| crystal | symmetry | case | method | electronic heat capacity coefficient γ [mJ/(mol K²)] |
|---|---|---|---|---|
| Cu2WSe5 | C2/m | - | PBEsol+DMFT | 7.224 |
| CoLaGe | P4/nmm | -2.25% (001) biaxial strain, out-of-plane dimension fixed | PBEsol+DMFT | 10.869 |
| AlFe2MoN | P4/mmm | - | PBEsol+DMFT | 66.25 |
| Fe5Co | Amm2 | uniaxial strain ε = +1.6% along [100] | PBEsol+DMFT | 28.980 |